Calculated properties

CrGaO3 [R-3]
functional: r²SCAN+U
unit-cell volume (hexagonal axes): 291.3 Å³
number of atoms in the cell: 30
volume per atom: 9.710 Å³

AgCo2Ir [P4/mmm]
functional: PET-OMat-S (machine-learned potential)
unit cell volume: 54.61 Å³
number of atoms in the cell: 4
volume per atom: 13.65 Å³

bixbyite Lu2O3
functional: r²SCANh
unit cell volume (Z = 16): 1110 Å³

NPdTi2 [P63/mmc]
functional: r2SCAN
unit cell volume: 101.3 Å³
number of formula units Z: 2

CuGaSTe [Cc]
functional: HSE06
unit cell volume (16 atoms): 367.2 Å³

Mn2O6Ti [P42/mnm]
functional: HSE06
cell volume: 171.0 Å³
number of formula units Z: 2
volume per atom: 9.500 Å³

VMoS3 [P21/m]
functional: r2SCAN
unit cell volume (10 atoms): 167.8 Å³

La2Pd6Sb3 [P-62m]
functional: r2SCAN
conventional cell volume (11 atoms): 239.7 Å³

C5GeSi4Sn2 [Pmm2]
functional: PBEsol
cell volume (Z = 1): 160.5 Å³

Al2BaTe4 [I422]
functional: r²SCAN+rVV10
unit-cell volume (Z = 2): 493.1 Å³

NiSbTi [P63mc]
functional: PBEsol
cell volume V (Z = 2): 96.40 Å³
volume per atom: 16.07 Å³

Al3As4N2Sb3 [P3m1]
functional: MACE-MPA-0 (machine-learned potential)
unit cell volume (Z = 1): 276.6 Å³